The Sn_{In} defect in AgCd2InS4 in I-42m was studied in r2SCAN+rVV10 with HSE06 band edges (remark: further charges may be stable), where its unpaired electrons (charge +1) equals 0.00 and its unpaired electrons (charge 0) equals 1.